With DD-RSH-CAM, we obtain for Mg on Cu's site in AgCu2PSe4 (space group I-42m) (remark: further charges may be stable) a charge-state transition level (+/0) referenced to the VBM of 1.56 eV and a charge-state transition level (+/0) under the CBM of 0.01 eV. Calculations on the Te_Cd defect in CdMgTe2 (space group I-42d) with HSE (remark: further charges may be stable) yield a charge-state transition level (2+/+) referenced to the VBM of 0.32 eV, a charge-state transition level (2+/+) under the CBM of 2.13 eV, a charge-state transition level (+/0) referenced to the VBM of 0.66 eV, a charge-state transition level (+/0) under the CBM of 1.79 eV, a charge-state transition level (0/2-) referenced to the VBM of 1.74 eV and a charge-state transition level (0/2-) under the CBM of 0.71 eV. With r2SCAN+rVV10 with HSE06 band edges, we obtain for the Ga_Cu defect in Cu3Ga3Se2Te4 (space group C2) (Wyck. 4c, x/a = 0.04, y/b = 0, z/c = 0.29) (remark: further charges may be stable) a charge-state transition level (2+/0) referenced to the VBM of 0.72 eV and a charge-state transition level (2+/0) under the CBM of 0.59 eV. With r²SCAN, we obtain for the V_N defect in N2OSi2 (space group Cmc21) (remark: v_N can rearrange into a lower defect; at or just beyond a band edge in HSE06) a charge-state transition level (2-/3-) referenced to the VBM of 6.08 eV. Calculations on the Al_Zn defect in Se2TeZn3 (space group Cc) (Wyckoff site 4a, x = 0, y = 0.08, z = 0) with HSE yield a charge-state transition level (+/0) referenced to the VBM of 2.25 eV and a charge-state transition level (+/0) under the CBM of 0.02 eV. With r2SCAN with HSE06 band edges, we obtain for the V_S defect in SSe4Zn5 (space group R3m) (remark: further charges may be stable) a charge-state transition level (2+/0) referenced to the VBM of 1.28 eV, a charge-state transition level (2+/0) under the CBM of 1.17 eV, a charge-state transition level (0/2-) referenced to the VBM of 2.28 eV and a charge-state transition level (0/2-) under the CBM of 0.17 eV. Calculations on the Al_Ge defect in CdCu2GeSe2Te2 (space group Fmm2) with HSE yield a charge-state transition level (0/-) referenced to the VBM of 0.03 eV and a charge-state transition level (0/-) under the CBM of 0.58 eV. Calculations on a nearest-neighbor V_O–V_Y pair in C-type O3Y2 with r²SCAN (remark: the host may rearrange around v_O–v_Y(+2)) yield a charge-state transition level (2+/-) referenced to the VBM of 0.56 eV. Calculations on the H_i defect in T2-Al2C2Mg with r2SCAN with HSE06 band edges yield a charge-state transition level (+/-) referenced to the VBM of 1.82 eV and a charge-state transition level (+/-) under the CBM of 0.67 eV. With HSE, we obtain for the Cl_Se defect in AlCuP2Se6 (space group R3) (Wyckoff position 9b at (0.01, 0.35, 0.15)) (remark: further charges may be stable) a charge-state transition level (+/-) referenced to the VBM of 0.97 eV and a charge-state transition level (+/-) under the CBM of 1.29 eV. Calculations on the C_O defect in In6O12W (space group R-3) (18f site at (0.02, 0.18, 0.88)) with HSE (remark: further charges may be stable) yield a charge-state transition level (4+/2-) referenced to the VBM of 3.08 eV and a charge-state transition level (4+/2-) under the CBM of 0.67 eV. With r2SCAN with HSE06 band edges, we obtain for the Co_V defect in Bi6CaO20V4 (space group P-1) (2i site at (0.34, 0.38, 0.25)) a charge-state transition level (2+/+) referenced to the VBM of 0.54 eV, a charge-state transition level (2+/+) under the CBM of 3.45 eV, a charge-state transition level (+/0) referenced to the VBM of 0.76 eV, a charge-state transition level (+/0) under the CBM of 3.22 eV, a charge-state transition level (0/-) referenced to the VBM of 1.20 eV and a charge-state transition level (0/-) under the CBM of 2.78 eV. Calculations on the Al_Si defect in BaN8OSi6 (space group Imm2) (Wyckoff 4d, x = 0, y = 0.34, z = 0.46) with r2SCAN with HSE06 band edges (remark: further charges may be stable) yield a charge-state transition level (0/-) referenced to the VBM of 0.90 eV and a charge-state transition level (0/-) under the CBM of 4.73 eV. With r²SCAN, we obtain for a nearest-neighbor Ta_Hf–Zr_Hf pair in ferroelectric orthorhombic HfO2 (remark: some electrons of Ta_Hf–Zr_Hf(-4) may be the host's own; some electrons of Ta_Hf–Zr_Hf(-5) may be the host's own; Ta_Hf–Zr_Hf(-5) may not be converged) a charge-state transition level (4-/5-) referenced to the VBM of 4.80 eV. Calculations on the C_O defect in O9Sc2Se3 (space group P63/m) (12i site at (0.17, 0.75, 0.58)) with DD-RSH-CAM (remark: further charges may be stable) yield a charge-state transition level (4+/2+) referenced to the VBM of 2.57 eV, a charge-state transition level (4+/2+) under the CBM of 5.43 eV, a charge-state transition level (2+/+) referenced to the VBM of 3.18 eV, a charge-state transition level (2+/+) under the CBM of 4.81 eV, a charge-state transition level (+/0) referenced to the VBM of 4.10 eV and a charge-state transition level (+/0) under the CBM of 3.89 eV. Calculations on the K_Ba defect in BaO3Zn2 (space group Immm) with DD-RSH-CAM (remark: further charges may be stable) yield a charge-state transition level (+/-) referenced to the VBM of 0.47 eV and a charge-state transition level (+/-) under the CBM of 3.94 eV.